Computed values

Calculations on Mg3CaH4As4 (space group P2) with TM yield a unit cell volume (Z = 1) of 216.2 Å³.
Calculations on Nb2Be17 (space group P63/mmc) with r²SCAN yield a volume of the conventional unit cell of 336.7 Å³ and a number of formula units Z of 2.
Calculations on PbAgNd (space group P6_3mc) with r²SCAN yield a unit cell volume of 157.7 Å³, a number of formula units Z of 2 and a volume per atom of 26.29 Å³.
With MACE-MPA-0 (machine-learned potential), we obtain for NiLaBN (space group P4/nmm) a unit cell volume (Z = 2) of 105.5 Å³.
Calculations on Ni2Pd3Co (space group Amm2) with r²SCAN yield a conventional cell volume of 158.1 Å³ and a number of formula units Z of 2.
With LDA, we obtain for MoSnS2Se2 (space group C2/m) a unit cell volume of 247.7 Å³ and a number of formula units Z of 2.
Calculations on Ge2OF2 (space group C2/m) with r2SCAN+rVV10 yield a cell volume (20 atoms) of 315.8 Å³.
Calculations on Ti3Hf2N4 (space group P-3m1) with r²SCAN yield a unit cell volume of 103.1 Å³ and a number of formula units Z of 1.
Calculations on GeTe2O6 (space group P2_1/c) with GGA-PBE yield a unit-cell volume (Z = 2) of 285.0 Å³.
Calculations on V7W6 (space group R-3m) with PET-OMat-S (machine-learned potential) yield a unit cell volume (hexagonal axes) of 573.8 Å³ and a number of atoms in the cell of 39.
With SevenNet-l3i5 (machine-learned potential), we obtain for wurtzite CdTe a unit cell volume (Z = 2) of 145.6 Å³ and a volume per atom of 36.40 Å³.
With PBE+D3(BJ), we obtain for ScB7N8 (space group Pmm2) a volume of the conventional unit cell of 154.9 Å³ and a number of atoms in the cell of 16.